{"compound": "hexagonal Zr6PdSb2", "space_group": "P-62m", "method": "r2SCAN", "zirconium 4d occupation number per atom": 3.1, "centre of gravity of the occupied Zr 4d states with respect to the Fermi energy [eV]": -1.70, "palladium 4d occupation number per atom": 9.0, "centre of gravity of the occupied Pd 4d states with respect to the Fermi energy [eV]": -4.24, "antimony 5s occupation number per atom": 1.5, "centre of gravity of the occupied Sb 5s states with respect to the Fermi energy [eV]": -10.23}
{"compound": "hexagonal La2Pd6P3", "space_group": "P-62m", "method": "r2SCAN", "lanthanum 5d occupation number per atom": 2.1, "centre of gravity of the occupied La 5d states with respect to the Fermi energy [eV]": -3.17, "lanthanum 4f occupation number per atom": 0.2, "centre of gravity of the occupied La 4f states with respect to the Fermi energy [eV]": -2.50, "palladium 4d occupation number per atom": 9.2, "centre of gravity of the occupied Pd 4d states with respect to the Fermi energy [eV]": -3.47}
{"compound": "orthorhombic CrNi2Rh", "space_group": "Pmm2", "method": "r2SCAN", "chromium 3d occupation number per atom": 5.0, "centre of gravity of the occupied Cr 3d states with respect to the Fermi energy [eV]": -2.32, "nickel 3d occupation number per atom": 8.8, "centre of gravity of the occupied Ni 3d states with respect to the Fermi energy [eV]": -1.90, "rhodium 4d occupation number per atom": 8.3, "centre of gravity of the occupied Rh 4d states with respect to the Fermi energy [eV]": -3.11}
{"compound": "tetragonal Y2CoNi3P4", "space_group": "P-4m2", "method": "r2SCAN", "phosphorus 3p occupation number per atom": 3.7, "centre of gravity of the occupied P 3p states with respect to the Fermi energy [eV]": -4.95}
{"compound": "orthorhombic V3GaC", "space_group": "Cmcm", "method": "r2SCAN", "vanadium 3d occupation number per atom": 3.9, "centre of gravity of the occupied V 3d states with respect to the Fermi energy [eV]": -2.17, "gallium 4s occupation number per atom": 1.2, "centre of gravity of the occupied Ga 4s states with respect to the Fermi energy [eV]": -7.22, "gallium 4p occupation number per atom": 2.6, "centre of gravity of the occupied Ga 4p states with respect to the Fermi energy [eV]": -3.00}
{"compound": "tetragonal Y2Sc2Ge2O", "space_group": "I4/mmm", "method": "r2SCAN", "yttrium 4d occupation number per atom": 2.0, "centre of gravity of the occupied Y 4d states with respect to the Fermi energy [eV]": -2.32, "scandium 3d occupation number per atom": 1.7, "centre of gravity of the occupied Sc 3d states with respect to the Fermi energy [eV]": -3.02, "germanium 4s occupation number per atom": 1.4, "centre of gravity of the occupied Ge 4s states with respect to the Fermi energy [eV]": -8.79}
{"compound": "monoclinic WRu2", "space_group": "C2/m", "method": "r2SCAN", "tungsten 5d occupation number per atom": 4.8, "centre of gravity of the occupied W 5d states with respect to the Fermi energy [eV]": -3.01, "ruthenium 4d occupation number per atom": 7.2, "centre of gravity of the occupied Ru 4d states with respect to the Fermi energy [eV]": -3.01}
{"compound": "orthorhombic PtSn4", "space_group": "Ccce", "method": "r2SCAN", "platinum 5d occupation number per atom": 9.0, "centre of gravity of the occupied Pt 5d states with respect to the Fermi energy [eV]": -4.02, "tin 5s occupation number per atom": 1.6, "centre of gravity of the occupied Sn 5s states with respect to the Fermi energy [eV]": -7.05, "tin 5p occupation number per atom": 2.4, "centre of gravity of the occupied Sn 5p states with respect to the Fermi energy [eV]": -3.57}
{"compound": "monoclinic CoHC5O4", "space_group": "C2/m", "method": "r2SCAN", "cobalt 3d occupation number per atom": 7.2, "band center ε_3d − E_VBM of occupied Co states [eV]": -2.17, "hydrogen 1s occupation number per atom": 0.7, "band center ε_1s − E_VBM of occupied H states [eV]": -6.60, "carbon 2p occupation number per atom": 2.2, "band center ε_2p − E_VBM of occupied C states [eV]": -6.05}
{"compound": "ScPdGa2", "space_group": "Pnma", "method": "r2SCAN", "gallium 4p occupation number per atom": 2.3, "centre of gravity of the occupied Ga 4p states with respect to the Fermi energy [eV]": -3.22}
{"compound": "orthorhombic TiCuZnIn", "space_group": "Pmmm", "method": "r2SCAN", "indium 5s occupation number per atom": 1.4, "centre of gravity of the occupied In 5s states with respect to the Fermi energy [eV]": -6.18, "indium 5p occupation number per atom": 2.8, "centre of gravity of the occupied In 5p states with respect to the Fermi energy [eV]": -3.37}
{"compound": "tetragonal LaAu4GaAl8", "space_group": "I4/mmm", "method": "r2SCAN", "gallium 4s occupation number per atom": 1.1, "centre of gravity of the occupied Ga 4s states with respect to the Fermi energy [eV]": -6.75, "gallium 4p occupation number per atom": 2.4, "centre of gravity of the occupied Ga 4p states with respect to the Fermi energy [eV]": -2.76, "aluminum 3p occupation number per atom": 2.2, "centre of gravity of the occupied Al 3p states with respect to the Fermi energy [eV]": -3.76}
{"compound": "monoclinic LaY6Al2", "space_group": "C2/m", "method": "r2SCAN", "aluminum 3p occupation number per atom": 2.3, "centre of gravity of the occupied Al 3p states with respect to the Fermi energy [eV]": -1.79}
{"compound": "TiPt5Si", "space_group": "P4/mmm", "method": "r2SCAN", "titanium 3d occupation number per atom": 2.7, "centre of gravity of the occupied Ti 3d states with respect to the Fermi energy [eV]": -3.59, "platinum 5d occupation number per atom": 9.0, "centre of gravity of the occupied Pt 5d states with respect to the Fermi energy [eV]": -4.31, "silicon 3p occupation number per atom": 2.9, "centre of gravity of the occupied Si 3p states with respect to the Fermi energy [eV]": -5.62}
{"compound": "monoclinic Cs3LaNp2Te6", "space_group": "C2/m", "method": "r2SCAN+rVV10", "neptunium 5f occupation number per atom": 4.2, "band center ε_5f − E_VBM of occupied Np states [eV]": -0.49, "tellurium 5s occupation number per atom": 1.7, "band center ε_5s − E_VBM of occupied Te states [eV]": -10.43, "tellurium 5p occupation number per atom": 4.7, "band center ε_5p − E_VBM of occupied Te states [eV]": -1.91}
{"compound": "monoclinic KMnInCl4", "space_group": "P2_1/m", "method": "r2SCAN+U+rVV10", "potassium 3p occupation number per atom": 6.0, "band center ε_3p − E_VBM of occupied K states [eV]": -12.48, "manganese 3d occupation number per atom": 5.2, "band center ε_3d − E_VBM of occupied Mn states [eV]": -2.97, "indium 5s occupation number per atom": 1.9, "band center ε_5s − E_VBM of occupied In states [eV]": -1.81}